First-principles data

Q: What does r2SCAN meta-GGA give for MgMn2P2 [P-3m1, trigonal]?
A: The volume of the unit cell (5 atoms) is 87.30 Å³.

Q: What does r2SCAN meta-GGA give for Ti3FeB5 [P-3m1]?
A: The volume of the unit cell is 172.6 Å³, the number of formula units Z is 2 and the volume per atom is 9.590 Å³.

Q: What does r2SCAN meta-GGA give for Ti2Pt3AuAl14 [I4mm, tetragonal]?
A: The volume of the unit cell (Z = 2) is 666.4 Å³ and the volume per atom is 16.66 Å³.

Q: What does MACE-MPA-0 (machine-learned potential) give for Ba3SrSi2O8 [Amm2, orthorhombic]?
A: The volume of the unit cell is 389.8 Å³, the number of formula units Z is 2 and the volume per atom is 13.92 Å³.